DFT results

Task: estimate the r2SCAN+SOC result for TaNb2W3 (P4/mmm, tetragonal).
Answer: volume of the conventional unit cell (6 atoms) 100.8 Å³

Task: estimate the MACE-MPA-0 (machine-learned potential) result for Ag3AlB8 (P6/mmm).
Answer: volume of the conventional unit cell (12 atoms) 117.0 Å³ and volume per atom 9.754 Å³